Task: estimate the r2SCAN+rVV10 result for a Mo0.25W0.75Te2/HfSSe heterobilayer (remark: unreliable, as it has next to no gap).
Answer: adhesion energy 15.77 meV Å⁻², vertical distance between the layers 3.666 Å and potential step due to the interface dipole -0.15 eV

Q: What does r2SCAN with HSE06 band edges give for neodymium-site zirconium in Na5Nd4Si4O16F in No. 82 (remark: further charges may be stable; 4f levels left out)?
A: The (+1/0) charge transition level above the VBM is 5.30 eV and the (+1/0) charge transition level below the CBM is 1.02 eV.

Q: What does r2SCAN give for Cu6TiMoSe8 in No. 111?
A: The interband absorption edge is 0.41 eV, the solar-weighted absorptance of an optically thick sample is 69 %, the luminous transmittance T_lum for a 10 nm thin film is 54 %, the hyperbolic bandwidth is 0.00 eV and the average interband ε₂ between 800 and 2500 nm is 5.2.

Task: estimate the r2SCAN result for BaTb2ZnO5 in Pnma (at 600 K).
Answer: 50% thermal conductivity accumulation frequency 50 1/cm and 90% thermal conductivity accumulation frequency 181 1/cm

Task: estimate the r2SCAN+U shifted to the HSE06 gap result for Ba2Mo3O10 in C2/m.
Answer: n_∞ 2.48, electronic part of the relative permittivity (ε_el) 6.16, n(589 nm) 2.45, birefringence in the long-wavelength limit 0.212, birefringence at 589 nm 0.387 and direct-transition absorption onset at α = 1 × 10⁴ cm⁻¹ 1.43 eV

Q: What does r2SCAN give for strontium orthoborate in No. 167?
A: The RMS displacement per Cartesian direction of B atoms at 0 K is 5.5 pm, the RMS displacement per Cartesian direction of B atoms at 300 K is 9.1 pm, the RMS displacement per Cartesian direction of O atoms at 0 K is 6.1 pm, the RMS displacement per Cartesian direction of O atoms at 300 K is 10.6 pm, the RMS displacement per Cartesian direction of Sr atoms at 0 K is 4.1 pm and the RMS displacement per Cartesian direction of Sr atoms at 300 K is 9.4 pm.

Task: estimate the G0W0+BSE result for NaScAg2Cl6 in No. 146 (6 GPa).
Answer: exciton binding energy (lowest direct state) 1.090 eV, E_opt (first bright exciton) 4.890 eV and RI at 589 nm (incl. excitons) 1.867

Task: estimate the r2SCAN+rVV10 result for NbPdS3 in No. 12.
Answer: formation energy from the elements -0.9 eV/atom

Task: estimate the r2SCAN result for Ni6AlSi in P4/mmm.
Answer: imaginary part of the dielectric constant due to interband transitions at 0.5 eV 33, imaginary part of the dielectric constant due to interband transitions at 0.75 eV 61, imaginary part of the dielectric constant due to interband transitions at 1 eV 71, imaginary part of the dielectric constant due to interband transitions at 1.25 eV 62, imaginary part of the dielectric constant due to interband transitions at 1.5 eV 49 and imaginary part of the dielectric constant due to interband transitions at 2 eV 26

Q: What does r2SCAN give for Ca2Co2BSi in No. 71?
A: The cell parameter a is 3.898 Å, the unit-cell parameter b is 6.015 Å, the lattice parameter c is 9.053 Å, the ρ_calc is 3.707 g/cc, the mean distance to the closest neighbouring atom is 2.166 Å and the minimum distance from B to its nearest neighbors is 1.813 Å.

Q: What does r2SCAN, against HSE06's band edges give for an interstitial silver atom in Bi3Ga5O12 in No. 230?
A: The donor level below the CBM is 1.08 eV, the E_A − E_V is 3.33 eV and the deepest defect level measured from the nearest band edge is 1.08 eV.

Q: What does r2SCAN+rVV10 with HSE06 band edges give for interstitial Bi in BiO(IO3) in Pca21 (in equilibrium with the phases into which the crystal would decompose)?
A: The formation energy for E_F in the middle of the band gap is 4.84 eV.

Q: What does r2SCAN give for the zinc 2p core state in Zn3Se2S in No. 9 (reference: zinc, in space group 194)?
A: The BE relative to the VBM is 1021.15 eV, the ΔBE is -0.65 eV, the initial-state contribution to the core-level shift is -1.82 eV and the final-state part of the XPS binding energy shift is 1.16 eV.

Q: What does r2SCAN+rVV10 give for HoTe(100) deposited on BaZrO3(100), fit 2?
A: The shortest interatomic distance across the interface is 2.23 Å and the interface dipole potential step ΔV is 1.15 eV.

Task: estimate the r2SCAN+rVV10 result for Hf4Bi3Te in No. 59.
Answer: shortest Hf–Te bond length 2.92 Å and shortest Hf–Bi bond length 2.98 Å

Q: What does r2SCAN give for a-B26Fe62Nb12 (remark: a learned potential made the glass)?
A: The volumetric mass density is 7.421 g/cc and the formation energy relative to the pure elements is -0.030 eV/atom.

Q: What does HSE12 give for AuVF6 in No. 148 (keeping the AgVF6 lattice) (remark: doubtful: it relaxed to a cell whose proportions differ from the given one's by over 8%)?
A: The calculated energy gap is 2.5 eV.

Task: estimate the r2SCAN result for Na3CeV2Se6 in No. 12.
Answer: formation energy from the elements -1.4 eV/atom

Q: What does r2SCAN+DMFT at 600 K with a fixed double counting give for Ni3BeSi4 in No. 166 (double counting: fixed, bands: r2scan, kelvin: 600)?
A: The magnetic-ion contribution to the states at the poorer edge of the DMFT gap (0 if there is no gap or a wide band sets it) is 0.00 %.

Task: estimate the r2SCAN result for BaSr2Hf2O7 in No. 139.
Answer: band gap pressure coefficient 10.7 meV/GPa, calculated bandgap volume deformation potential α_V -1.56 eV, calculated change in the smallest direct energy gap per unit volumetric strain -0.14 eV and bulk modulus under hydrostatic loading 145 GPa

Task: estimate the HSE06 result for Rb2NaTiF6 in No. 71.
Answer: calculated energy gap 3.2 eV

Q: What does r2SCAN+U give for Ra3CaU2O9 in No. 164?
A: The shortest U–O bond length is 2.09 Å, the shortest Ca–O bond length is 2.32 Å and the shortest Ra–O bond length is 3.05 Å.

Task: estimate the PBEsol result for HgGe2Sn2Te5 in No. 44.
Answer: lowest Γ-point phonon frequency excluding acoustic modes (imaginary reported as negative) -55.84 1/cm

Task: estimate the r2SCAN+rVV10 result for C10H14AgNO6S in P21.
Answer: m_e* 15.00 m_0

Q: What does r2SCAN+rVV10 with HSE06 band edges give for SiC2N4(100) with an YP(100) overlayer (remark: this method failed a lab check: a barrier's change between two metals on one substrate)?
A: The barrier height Φ_Bn is 3.24 eV and the barrier height Φ_Bp is 2.32 eV.

Task: estimate the r2SCAN result for KAg7Cd4Ge4S16 in No. 1.
Answer: V/N 24 Å³ per atom

Q: What does r2SCAN+rVV10 give for KGaI2 in Cm?
A: The V/N is 39 Å³ per atom.

Task: estimate the r2SCAN+rVV10 result for La4GaBiO in Cmcm.
Answer: total magnetic moment per atom 0.2 μB per atom

Q: What does r2SCAN+rVV10 give for TlGaSe3 in No. 14?
A: The bulk modulus B_0 is 17 GPa.

Task: estimate the r2SCAN+rVV10 result for C3H10BaNO9P3 in P-1.
Answer: hole effective mass m_h* at 7° from [001] 11 m_0 and hole effective mass along a direction 2° from [1−10] 32 m_0

Q: What does r2SCAN give for LaPtGeSi2 in No. 107?
A: The Ge 4s PDOS per atom integrated over occupied states is 1.3, the occupied Ge 4s band center relative to the Fermi level is -9.16 eV, the Ge 4p PDOS per atom integrated over occupied states is 2.8, the occupied Ge 4p band center relative to the Fermi level is -3.91 eV, the Si 3p PDOS per atom integrated over occupied states is 2.6 and the occupied Si 3p band center relative to the Fermi level is -4.20 eV.

Q: What does HISS+SOC give for the (001) surface plane of titanium(II) telluride in No. 62 (thickness t = 10.0 Å)?
A: The mean density of states in a window of roughly ±0.2 eV centred on E_F is 0.200 states/eV per atom.